[r2SCAN+rVV10 with HSE06 band edges] Sc₂CF₂ [No. 164], boron dopant on a carbon site (B_{C}): zero-phonon line for hole capture in charge state -1 = 1.09 eV, E_rel (h⁺ capture at q = -1) = 0.58 eV, mean phonon energy ħω for hole capture at q = -1 = 58 meV, lower bound on the Huang–Rhys factor S for hole capture in charge state -1 = 10.0, classical barrier ΔE_b for non-radiative hole capture in the -1 charge state = 0.11 eV, emission peak energy for radiative hole capture in charge state -1 = 0.51 eV
[HSE06] wolframite-type ScNbO₄ [No. 13], tungsten dopant on a niobium site (W_{Nb}): zero-phonon line for hole capture in charge state 0 = 4.00 eV, E_rel (h⁺ capture at q = 0) = 0.97 eV, mean phonon energy ħω for hole capture at q = 0 = 92 meV, lower bound on the Huang–Rhys factor S for hole capture in charge state 0 = 10.5, classical barrier ΔE_b for non-radiative hole capture in the 0 charge state = 2.38 eV, emission peak energy for radiative hole capture in charge state 0 = 3.04 eV
[r2SCAN with HSE06 band edges] La₂O₂(SO₄) [No. 15], nitrogen dopant on an oxygen site (N_{O}), at (0.09, 0.37, 0.79), Wyckoff 8f: E_ZPL (electron capture, initial charge 0) = 4.91 eV, reorganisation energy λ for electron capture by a centre of charge 0 = 1.22 eV, average phonon energy ⟨ħω⟩ for electron trapping at a defect of charge 0 = 84 meV, lower bound to the Huang-Rhys S factor for electron capture at a centre in charge state 0 = 14.6, classical ΔE_b for nonradiative electron capture at charge 0 = 2.80 eV, vertical emission energy for radiative electron capture by the 0 state = 3.69 eV
[r2SCAN+rVV10 with HSE06 band edges] Sr₅P₈ [No. 12], carbon dopant on a phosphorus site (C_{P}), 4i position, fractional coordinates 0.29, 0, 0.74: E_ZPL (electron capture, initial charge 0) = 1.26 eV, reorganisation energy λ for electron capture by a centre of charge 0 = 0.48 eV, average phonon energy ⟨ħω⟩ for electron trapping at a defect of charge 0 = 34 meV, lower bound to the Huang-Rhys S factor for electron capture at a centre in charge state 0 = 13.9, classical ΔE_b for nonradiative electron capture at charge 0 = 0.32 eV, vertical emission energy for radiative electron capture by the 0 state = 0.78 eV
[r2SCAN+rVV10 with HSE06 band edges] Ge₄Se₉ [No. 29], antimony dopant on a selenium site (Sb_{Se}), Wyck. 4a, frac. coords. 0.15 0.34 0.48: zero-phonon line for hole capture in charge state -1 = 1.61 eV, E_rel (h⁺ capture at q = -1) = 0.27 eV, mean phonon energy ħω for hole capture at q = -1 = 20 meV, classical barrier ΔE_b for non-radiative hole capture in the -1 charge state = 1.64 eV, emission peak energy for radiative hole capture in charge state -1 = 1.34 eV, emission bandwidth at 300 K for hole capture by a center of charge -1 = 0.29 eV
[r2SCAN+rVV10 with HSE06 band edges] CsTmZnSe₃ [No. 63], thulium monovacancy (V_{Tm}) (remark: further charges may be stable): E_ZPL (electron capture, initial charge -2) = 1.45 eV, reorganisation energy λ for electron capture by a centre of charge -2 = 0.45 eV, average phonon energy ⟨ħω⟩ for electron trapping at a defect of charge -2 = 18 meV, lower bound to the Huang-Rhys S factor for electron capture at a centre in charge state -2 = 25.0, classical ΔE_b for nonradiative electron capture at charge -2 = 0.57 eV, vertical emission energy for radiative electron capture by the -2 state = 1.01 eV
[r2SCAN with HSE06 band edges] BeSeO₃·H₂O [No. 19], lithium interstitial (Liᵢ) (remark: further charges may be stable): zero-phonon line for hole capture in charge state 0 = 3.71 eV, E_rel (h⁺ capture at q = 0) = 2.44 eV, emission peak energy for radiative hole capture in charge state 0 = 1.27 eV, emission bandwidth at 300 K for hole capture by a center of charge 0 = 0.98 eV
[r2SCAN with HSE06 band edges] Ag₃BO₃ [No. 167], beryllium dopant on a boron site (Be_{B}) (remark: further charges may be stable): E_ZPL (electron capture, initial charge 0) = 1.35 eV, reorganisation energy λ for electron capture by a centre of charge 0 = 0.73 eV, average phonon energy ⟨ħω⟩ for electron trapping at a defect of charge 0 = 46 meV, classical ΔE_b for nonradiative electron capture at charge 0 = 0.13 eV, vertical emission energy for radiative electron capture by the 0 state = 0.62 eV, emission FWHM at 300 K for electron capture in charge state 0 = 0.51 eV
[r2SCAN with HSE06 band edges] skutterudite CeFe₄P₁₂, phosphorus monovacancy (V_{P}): E_ZPL (electron capture, initial charge +2) = 0.75 eV, reorganisation energy λ for electron capture by a centre of charge +2 = 0.09 eV, vertical emission energy for radiative electron capture by the +2 state = 0.66 eV, emission FWHM at 300 K for electron capture in charge state +2 = 0.16 eV
[DD-RSH-CAM] wolframite-type ScTaO4 [P2/c], W on Ta's site: zero-phonon line for hole capture in charge state 0 = 4.44 eV, E_rel (h⁺ capture at q = 0) = 1.17 eV, mean phonon energy ħω for hole capture at q = 0 = 88 meV, lower bound on the Huang–Rhys factor S for hole capture in charge state 0 = 13.3, classical barrier ΔE_b for non-radiative hole capture in the 0 charge state = 2.27 eV, emission peak energy for radiative hole capture in charge state 0 = 3.26 eV
[r2SCAN with HSE06 band edges] BaPr₂Sc₂O₇ [No. 136], barium monovacancy (V_{Ba}) (remark: further charges may be stable): E_ZPL (electron capture, initial charge -1) = 4.11 eV, reorganisation energy λ for electron capture by a centre of charge -1 = 1.12 eV, average phonon energy ⟨ħω⟩ for electron trapping at a defect of charge -1 = 51 meV, lower bound to the Huang-Rhys S factor for electron capture at a centre in charge state -1 = 22.0, classical ΔE_b for nonradiative electron capture at charge -1 = 1.99 eV, vertical emission energy for radiative electron capture by the -1 state = 2.99 eV
[r2SCAN with HSE06 band edges] BaMg(CO₃)₂ [No. 167], magnesium-on-barium antisite defect (Mg_{Ba}) (remark: further charges may be stable): E_ZPL (electron capture, initial charge +1) = 5.20 eV, reorganisation energy λ for electron capture by a centre of charge +1 = 1.62 eV, average phonon energy ⟨ħω⟩ for electron trapping at a defect of charge +1 = 85 meV, classical ΔE_b for nonradiative electron capture at charge +1 = 1.97 eV, vertical emission energy for radiative electron capture by the +1 state = 3.58 eV, emission FWHM at 300 K for electron capture in charge state +1 = 0.91 eV
[r2SCAN with HSE06 band edges] Sr₂CaO₃ [No. 164], lithium dopant on a calcium site (Li_{Ca}): E_ZPL (electron capture, initial charge 0) = 3.82 eV, reorganisation energy λ for electron capture by a centre of charge 0 = 0.91 eV, average phonon energy ⟨ħω⟩ for electron trapping at a defect of charge 0 = 45 meV, lower bound to the Huang-Rhys S factor for electron capture at a centre in charge state 0 = 20.1, classical ΔE_b for nonradiative electron capture at charge 0 = 2.33 eV, vertical emission energy for radiative electron capture by the 0 state = 2.91 eV
[r2SCAN with HSE06 band edges] Lu₂SiO₅ [No. 14], oxygen monovacancy (V_{O}), 4e site (0.4, 0.7, 0.5) (remark: further charges may be stable): E_ZPL (electron capture, initial charge +1) = 3.40 eV, reorganisation energy λ for electron capture by a centre of charge +1 = 1.32 eV, average phonon energy ⟨ħω⟩ for electron trapping at a defect of charge +1 = 67 meV, lower bound to the Huang-Rhys S factor for electron capture at a centre in charge state +1 = 19.6, classical ΔE_b for nonradiative electron capture at charge +1 = 0.82 eV, vertical emission energy for radiative electron capture by the +1 state = 2.08 eV
[r2SCAN with HSE06 band edges] Bi₂TeO₆ [No. 14], oxygen monovacancy (V_{O}), 4e site (0.14, 0.09, 0.22) (remark: further charges may be stable): E_ZPL (electron capture, initial charge +2) = 2.58 eV, reorganisation energy λ for electron capture by a centre of charge +2 = 1.68 eV, average phonon energy ⟨ħω⟩ for electron trapping at a defect of charge +2 = 25 meV, lower bound to the Huang-Rhys S factor for electron capture at a centre in charge state +2 = 67.5, classical ΔE_b for nonradiative electron capture at charge +2 = 0.12 eV, vertical emission energy for radiative electron capture by the +2 state = 0.90 eV
[r2SCAN with HSE06 band edges] scheelite-type YVO4 [I41/a], interstitial H: zero-phonon line for hole capture in charge state 0 = 3.11 eV, E_rel (h⁺ capture at q = 0) = 0.91 eV, mean phonon energy ħω for hole capture at q = 0 = 83 meV, lower bound on the Huang–Rhys factor S for hole capture in charge state 0 = 10.9, classical barrier ΔE_b for non-radiative hole capture in the 0 charge state = 1.34 eV, emission peak energy for radiative hole capture in charge state 0 = 2.21 eV
[r2SCAN with HSE06 band edges] Y₂OS₂ [No. 14], yttrium monovacancy (V_{Y}), 4e site (0.08, 0.14, 0.32) (remark: further charges may be stable): E_ZPL (electron capture, initial charge -2) = 2.49 eV, reorganisation energy λ for electron capture by a centre of charge -2 = 0.66 eV, average phonon energy ⟨ħω⟩ for electron trapping at a defect of charge -2 = 30 meV, lower bound to the Huang-Rhys S factor for electron capture at a centre in charge state -2 = 21.8, classical ΔE_b for nonradiative electron capture at charge -2 = 1.28 eV, vertical emission energy for radiative electron capture by the -2 state = 1.83 eV
[r2SCAN+rVV10 with HSE06 band edges] PdGeS₃ [No. 12], germanium-on-sulfur antisite defect (Ge_{S}), 4i position, fractional coordinates 0.42, 0, 0.71 (remark: further charges may be stable): E_ZPL (electron capture, initial charge +1) = 1.53 eV, reorganisation energy λ for electron capture by a centre of charge +1 = 0.59 eV, average phonon energy ⟨ħω⟩ for electron trapping at a defect of charge +1 = 18 meV, lower bound to the Huang-Rhys S factor for electron capture at a centre in charge state +1 = 32.6, classical ΔE_b for nonradiative electron capture at charge +1 = 0.38 eV, vertical emission energy for radiative electron capture by the +1 state = 0.94 eV
[r2SCAN with HSE06 band edges] YAl₃N₄ [No. 8], native nitrogen interstitial (Nᵢ): zero-phonon line for hole capture in charge state -1 = 2.03 eV, E_rel (h⁺ capture at q = -1) = 0.78 eV, mean phonon energy ħω for hole capture at q = -1 = 70 meV, lower bound on the Huang–Rhys factor S for hole capture in charge state -1 = 11.1, classical barrier ΔE_b for non-radiative hole capture in the -1 charge state = 0.50 eV, emission peak energy for radiative hole capture in charge state -1 = 1.25 eV
[r2SCAN with HSE06 band edges] alpha-CuAlCl₄, aluminum-on-copper antisite defect (Al_{Cu}) (remark: further charges may be stable): E_ZPL (electron capture, initial charge +1) = 2.78 eV, reorganisation energy λ for electron capture by a centre of charge +1 = 1.51 eV, average phonon energy ⟨ħω⟩ for electron trapping at a defect of charge +1 = 29 meV, lower bound to the Huang-Rhys S factor for electron capture at a centre in charge state +1 = 52.0, classical ΔE_b for nonradiative electron capture at charge +1 = 0.26 eV, vertical emission energy for radiative electron capture by the +1 state = 1.26 eV
[r2SCAN with HSE06 band edges] La₃YO₆ [No. 206], oxygen monovacancy (V_{O}) (remark: further charges may be stable): zero-phonon line for hole capture in charge state +1 = 2.84 eV, E_rel (h⁺ capture at q = +1) = 0.67 eV, mean phonon energy ħω for hole capture at q = +1 = 51 meV, lower bound on the Huang–Rhys factor S for hole capture in charge state +1 = 13.2, classical barrier ΔE_b for non-radiative hole capture in the +1 charge state = 1.74 eV, emission peak energy for radiative hole capture in charge state +1 = 2.16 eV
[r2SCAN+rVV10 with HSE06 band edges] Rb2CuTaSe4 [Fddd], F on Se's site: zero-phonon line for hole capture in charge state 0 = 1.70 eV, E_rel (h⁺ capture at q = 0) = 0.61 eV, mean phonon energy ħω for hole capture at q = 0 = 23 meV, lower bound on the Huang–Rhys factor S for hole capture in charge state 0 = 27.0, classical barrier ΔE_b for non-radiative hole capture in the 0 charge state = 0.48 eV, emission peak energy for radiative hole capture in charge state 0 = 1.09 eV
[r2SCAN with HSE06 band edges] Hf₂N₂S [No. 164], sulfur monovacancy (V_{S}) (remark: further charges may be stable): zero-phonon line for hole capture in charge state +1 = 1.20 eV, E_rel (h⁺ capture at q = +1) = 0.47 eV, mean phonon energy ħω for hole capture at q = +1 = 45 meV, lower bound on the Huang–Rhys factor S for hole capture in charge state +1 = 10.5, classical barrier ΔE_b for non-radiative hole capture in the +1 charge state = 0.29 eV, emission peak energy for radiative hole capture in charge state +1 = 0.74 eV
[r2SCAN+rVV10 with HSE06 band edges] MgMoTeO₆ [No. 18], molybdenum-on-tellurium antisite defect (Mo_{Te}) (remark: further charges may be stable): E_ZPL (electron capture, initial charge +2) = 2.38 eV, reorganisation energy λ for electron capture by a centre of charge +2 = 1.00 eV, average phonon energy ⟨ħω⟩ for electron trapping at a defect of charge +2 = 70 meV, lower bound to the Huang-Rhys S factor for electron capture at a centre in charge state +2 = 14.4, classical ΔE_b for nonradiative electron capture at charge +2 = 0.48 eV, vertical emission energy for radiative electron capture by the +2 state = 1.38 eV